First-principles data

crystal  symmetry  functional  formation energy per atom [eV atom⁻¹]
TiO$_{3}$  Cmcm  rev-vdW-DF2  -2.34
Y$_{2}$Pd$_{4}$Zn$_{3}$  Cmce  DFT (r2SCAN)  -0.76